r2SCAN run on MgHf3N in Cmcm, No. 63 finished: unscreened plasma frequency = 3.18 eV, root-mean-square Fermi velocity = 3.65 ×10⁵ m/s, ρ_0λ product = 18.8 ×10⁻¹⁶ Ω m², minimum plasma energy ħω_p = 1.82 eV, largest principal plasma frequency = 4.44 eV, resistivity scaling figure of merit ρλ for the best axis = 10.3 ×10⁻¹⁶ Ω m²
r2SCAN run on Sr2AuSn3 in Fmmm, No. 69 finished: unscreened plasma frequency = 2.05 eV, root-mean-square Fermi velocity = 4.58 ×10⁵ m/s, ρ_0λ product = 57.9 ×10⁻¹⁶ Ω m², minimum plasma energy ħω_p = 1.39 eV, largest principal plasma frequency = 2.37 eV, resistivity scaling figure of merit ρλ for the best axis = 44.4 ×10⁻¹⁶ Ω m²
r2SCAN run on VRhIr2 in Amm2, No. 38 finished: unscreened plasma frequency = 4.72 eV, root-mean-square Fermi velocity = 5.42 ×10⁵ m/s, ρ_0λ product = 12.4 ×10⁻¹⁶ Ω m², minimum plasma energy ħω_p = 4.52 eV, largest principal plasma frequency = 5.09 eV, resistivity scaling figure of merit ρλ for the best axis = 10.3 ×10⁻¹⁶ Ω m²
r2SCAN run on Ru4Ga3Sn in P4/mmm, No. 123 finished: unscreened plasma frequency = 6.28 eV, root-mean-square Fermi velocity = 5.14 ×10⁵ m/s, ρ_0λ product = 7.93 ×10⁻¹⁶ Ω m², minimum plasma energy ħω_p = 5.73 eV, largest principal plasma frequency = 6.53 eV, resistivity scaling figure of merit ρλ for the best axis = 7.54 ×10⁻¹⁶ Ω m²
r2SCAN run on SrCu9Ge4 in I4/mcm, No. 140 finished: unscreened plasma frequency = 3.31 eV, root-mean-square Fermi velocity = 5.87 ×10⁵ m/s, ρ_0λ product = 27.9 ×10⁻¹⁶ Ω m², minimum plasma energy ħω_p = 3.08 eV, largest principal plasma frequency = 3.42 eV, resistivity scaling figure of merit ρλ for the best axis = 25.1 ×10⁻¹⁶ Ω m²
r2SCAN run on CaAuZn3 in Cmcm, No. 63 finished: unscreened plasma frequency = 5.94 eV, root-mean-square Fermi velocity = 7.73 ×10⁵ m/s, ρ_0λ product = 11.4 ×10⁻¹⁶ Ω m², minimum plasma energy ħω_p = 5.56 eV, largest principal plasma frequency = 6.16 eV, resistivity scaling figure of merit ρλ for the best axis = 10.6 ×10⁻¹⁶ Ω m²
r2SCAN run on Ca2Ru2Ga3 in C2/m, No. 12 finished: unscreened plasma frequency = 3.34 eV, root-mean-square Fermi velocity = 4.09 ×10⁵ m/s, ρ_0λ product = 19.7 ×10⁻¹⁶ Ω m², minimum plasma energy ħω_p = 2.14 eV, largest principal plasma frequency = 4.49 eV, resistivity scaling figure of merit ρλ for the best axis = 12.2 ×10⁻¹⁶ Ω m²
r2SCAN run on C14 FeBe2 in P63/mmc finished: unscreened plasma frequency = 4.30 eV, root-mean-square Fermi velocity = 4.76 ×10⁵ m/s, ρ_0λ product = 13.7 ×10⁻¹⁶ Ω m², minimum plasma energy ħω_p = 4.04 eV, largest principal plasma frequency = 4.42 eV, resistivity scaling figure of merit ρλ for the best axis = 13.6 ×10⁻¹⁶ Ω m²
r2SCAN run on Sc4Ge2Sb in I-42d, No. 122 finished: unscreened plasma frequency = 1.45 eV, root-mean-square Fermi velocity = 1.63 ×10⁵ m/s, ρ_0λ product = 42.6 ×10⁻¹⁶ Ω m², minimum plasma energy ħω_p = 1.44 eV, largest principal plasma frequency = 1.47 eV, resistivity scaling figure of merit ρλ for the best axis = 41.3 ×10⁻¹⁶ Ω m²
r2SCAN run on Ba2PtGa5 in Cmcm, No. 63 finished: unscreened plasma frequency = 2.79 eV, root-mean-square Fermi velocity = 5.12 ×10⁵ m/s, ρ_0λ product = 34.5 ×10⁻¹⁶ Ω m², minimum plasma energy ħω_p = 1.92 eV, largest principal plasma frequency = 3.20 eV, resistivity scaling figure of merit ρλ for the best axis = 24.7 ×10⁻¹⁶ Ω m²
r2SCAN+rVV10 run on CsScInTe3 in P21/m, No. 11 finished: unscreened plasma frequency = 1.69 eV, root-mean-square Fermi velocity = 3.69 ×10⁵ m/s, ρ_0λ product = 65.8 ×10⁻¹⁶ Ω m², minimum plasma energy ħω_p = 0.27 eV, largest principal plasma frequency = 2.46 eV, resistivity scaling figure of merit ρλ for the best axis = 32.3 ×10⁻¹⁶ Ω m²
r2SCAN run on Ag6Au5Sb in C2/m, No. 12 finished: unscreened plasma frequency = 5.95 eV, root-mean-square Fermi velocity = 9.08 ×10⁵ m/s, ρ_0λ product = 13.4 ×10⁻¹⁶ Ω m², minimum plasma energy ħω_p = 5.83 eV, largest principal plasma frequency = 6.06 eV, resistivity scaling figure of merit ρλ for the best axis = 12.7 ×10⁻¹⁶ Ω m²